MnBa3O5 (I4/mcm) | HSE06 | calculated direct gap E_g^dir 2.79 eV
Dy(NO3)3 (P21/c) | r2SCAN+rVV10 (remark: 4f levels left out) | calculated direct gap E_g^dir 3.90 eV
Zn2SnSe4 (P-42m) | HSE06 | calculated direct gap E_g^dir 1.34 eV | calculated energy gap including spin-orbit interaction 1.25 eV | calculated smallest direct gap including spin–orbit coupling (SOC) 1.25 eV
Cu2BiKS3 (P-1) | HSE06 | calculated direct gap E_g^dir 1.40 eV